| Formula | Symmetry | System | Method | Binding energy of a single interstitial H atom [eV] | Relaxation volume of one H interstitial [Å^3] | Change in total magnetic moment of the cell on adding one H atom [μ_B] |
|---|---|---|---|---|---|---|
| Al3Ru4Ge | Pmmm, #47 | H at an interstitial site (H_i) | r²SCAN | -0.35 | 3.0 | 0.00 |